Simulation summary

| formula | space group | system | method | remark | result | measured |
|---|---|---|---|---|---|---|
| Zr3Si2 on Si(001), with segregated In | - | - | r²SCAN with HSE06 band edges | this method failed its lab check | ΦBn 0.23 eV; ΦBp 0.89 eV | - |
| Sc2C | P-3m1 | - | r²SCAN+D4, with independent particles | - | optical constant k of the film at 193 nm 1.78; n (film, λ = 193 nm) 1.87 | - |
| SrAuGa3 | Cmcm | - | r²SCAN | - | Sr 4d projected DOS at the Fermi level (states/eV per Sr atom) 0.31; Au 5d projected DOS at the Fermi level (states/eV per Au atom) 0.090; Ga 4s projected DOS at the Fermi level (states/eV per Ga atom) 0.064; Ga 4p projected DOS at the Fermi level (states/eV per Ga atom) 0.30 | - |
| CuMgSe2 | P3m1 | - | r²SCAN | - | atomic volume 23 A^3/atom | - |
| C10H4O9Sr2 | C2/c | - | r²SCAN+rVV10 | - | H 1s electron count per atom (filled states) 0.5; occupied H 1s band center relative to the valence band maximum -5.89 eV; C 2p electron count per atom (filled states) 2.4; occupied C 2p band center relative to the valence band maximum -4.88 eV; O 2p electron count per atom (filled states) 4.8; occupied O 2p band center relative to the valence band maximum -2.96 eV | - |
| Rb2LiInF6 | Fm-3m | neutral vacant In site (Va_In), 40-atom cell | HSE | - | calculated largest energy gap near the Fermi level 7.500 eV; calculated HOMO-LUMO energy gap ΔEHL 0.178 eV; total spin magnetic moment of the cell 3 μB; largest on-site spin moment 0.430 μB | - |
| Ni20Zn3B6 | Fm-3m | - | r²SCAN | - | bare Drude plasma energy 2.52 eV; plasmonic quality factor −ε1/ε2 at 633 nm 0.49; solar absorptivity of the opaque material 36 %; visible light transmittance of a 10 nm film 30 %; mean imaginary part of the interband dielectric function from 800 to 2500 nm 63 | - |
| Ba2CaAl2As4 | C2/m | Li on Ca's site | r²SCAN+rVV10 with HSE06 band edges | - | charge-state transition level (0/−1) referenced to the VBM 0.04 eV; charge-state transition level (0/−1) under the CBM 0.80 eV | - |
| CaCuGaGe2 | I-4m2 | - | r²SCAN | - | magnitude of CQ(Cu) 11.2 MHz; maximum copper nuclear quadrupole resonance (NQR) frequency 5.59 MHz; Vzz(Ga) -4.47 ×10²¹ V/m²; asymmetry parameter of the electric field gradient at Ga 0.00; magnitude of CQ(Ga) 18.5 MHz; maximum gallium nuclear quadrupole resonance (NQR) frequency 9.23 MHz | - |
| C28H22N2Nd2O18 | P-1 | - | r²SCAN+rVV10 | - | C44 12.8 GPa; C55 27.6 GPa; C66 19.4 GPa; C14 -6.8 GPa; C15 12.1 GPa; C16 -4.1 GPa | - |
| La2MgZnSe5 | Cmc21 | - | r²SCAN | - | formation energy relative to the convex hull 17 meV atom⁻¹; cohesive energy 4.43 eV atom⁻¹; volumetric mass density 5.75 g/cm^3 | - |
| Bi4Nb2O11 | P-1 | - | r²SCAN shifted to the HSE06 gap | - | refractive index (589 nm, 41° from c) 2.42; RI at 589 nm (vibration direction 28° from b) 2.46; real part of the refractive index at 589 nm with the electric field 49° off the a axis 2.48 | - |
| Zr2AlSn | P21/m | - | r²SCAN | - | bare Drude plasma energy 3.38 eV; lowest unscreened intraband plasma energy over electric-field directions 2.67 eV; lowest plasmon energy 15.67 eV; solar absorptivity of the opaque material 49 %; visible light transmittance of a 10 nm film 27 %; hyperbolic bandwidth 0.00 eV | - |
| La2Rh5As2 | P4/mmm | - | r²SCAN | - | bulk modulus 123 GPa | - |
| GdBiO4 | P21/c | at 600 K | r²SCAN | - | median mean free path of heat-carrying phonons 8.7 nm; median vg of heat-carrying phonons 2.4 km/s; median phonon scattering time for heat-carrying modes 3.8 ps | - |
| Ag2MoO4 | Fd-3m | - | HSE | - | a 9.389 Å | a = 9.26 Å (spinel) |
| ε-VO(PO4) | Cc | - | r²SCAN | - | ratio of bulk modulus to shear modulus 1.36; longitudinal elastic wave velocity (vl) 5.89 km/s; speed of sound (transverse waves) 3.59 km/s; Debye sound velocity vD 3.97 km/s; Debye temp. 520 K; minimal lattice thermal conductivity (k_min) 1.4 W m⁻¹ K⁻¹ | - |
| KLiUTe3 | Cmcm | - | r²SCAN+rVV10 | - | maximum spin moment within an atomic sphere 2.17 μB; energy of the lowest competing magnetic order relative to the lowest altermagnetic order -15 meV per magnetic atom | - |
| Y3Bi2Se | Immm | - | r²SCAN+rVV10 | - | worst-axis resistivity scaling figure of merit ρ0 × λ 27.2 ×10⁻¹⁶ Ω m² | - |
| Cs3Ce3PuSe8 | R-3m | - | r²SCAN+rVV10 | - | current spin polarisation P 100 % | - |
| La2GeSe | P4/mmm | - | r²SCAN+rVV10 | metallic, and in good metals electrons carry most of the heat | ratio of bulk modulus to shear modulus 1.75; longitudinal elastic wave velocity (vl) 4.39 km/s; speed of sound (transverse waves) 2.50 km/s; Debye sound velocity vD 2.78 km/s; Debye temp. 269 K; minimal lattice thermal conductivity (k_min) 0.55 W m⁻¹ K⁻¹ | - |
| KCu3F6 | P1 | - | r²SCAN | - | net magnetic moment μ 0.2 Bohr magnetons per atom | - |
| Cs2RbPb2I7 | I4/mmm | - | r²SCAN+rVV10 | - | atomic volume 51 A^3/atom | - |
| Na2PuBr6 | Pnnm | - | r²SCAN+rVV10 | - | valence band effective density of states Nv at room temperature 1.3e+20 cm⁻³; ΔE to next VB (same spin) 0.00 eV; absolute VBM↑–VBM↓ separation 0.28 eV | - |